Simulation summary

1. NH4LiZnBr4 [#33]: DFT (r2SCAN) splitting between the lowest and next conduction bands at the conduction band minimum 0.99 eV, minimum energy spacing between the highest and second-highest valence bands near the band edge 0.00 eV, minimum eigenvalue of the hole effective-mass tensor 2.40 mₑ, hole effective mass in the heaviest direction 10.9 mₑ, splitting between the spin-up and spin-down valence band maxima 0.00 eV, energy separation to the next band at the valence band maximum 0.03 eV